Simulation summary

According to DFT-r2SCAN, Ac3EuO4Se2 (P3m1) has a unit-cell volume (Z = 1) of 220.7 Å³. At the DFT-r2SCAN level, ordered Sr0.5Ca0.5ZrO3 (Cmmm) shows a cell volume V of 271.8 Å³ and a number of atoms in the cell of 20. At the PET-OMat-S (machine-learned potential) level, Sc5Co4Pd (P4/mmm) shows a volume of the conventional unit cell of 158.2 Å³ and a number of atoms in the cell of 10. At the DFT-r2SCAN level, Sc4Al3N7 (R-3m) shows a volume of the unit cell (hexagonal axes) of 423.5 Å³ and a number of atoms in the cell of 42. According to PBE+D3(BJ), brucite-type CdH2O2 has a cell volume of 50.31 Å³ and a number of formula units Z of 1. According to SevenNet-l3i5 (machine-learned potential), CuW (Pmma) has a unit-cell volume of 55.57 Å³ and a number of atoms in the cell of 4. At the DFT-HSE06 level, CoRh3As4P4 (P1) shows a volume of the conventional unit cell (Z = 1) of 184.8 Å³. According to PET-MAD-S 1.6 (machine-learned potential), ordered Zr0.5Hf0.5Ge (Pmmm) has a unit cell volume of 74.80 Å³ and a number of atoms in the cell of 4. According to DFT-r2SCAN, Li8Ca5MgSi4N12 (C2/m) has a conventional cell volume of 655.2 Å³ and a number of formula units Z of 2. At the DFT-PBEsol level, AlGaN2 (Cm) shows a volume of the unit cell (16 atoms) of 174.7 Å³. According to DFT-r2SCAN, AgC3Zr4 (P63/mmc) has a unit-cell volume (Z = 2) of 244.2 Å³. At the r²SCAN+rVV10 level, BiCK3MgN2 (P3m1) shows a unit cell volume (Z = 1) of 196.3 Å³.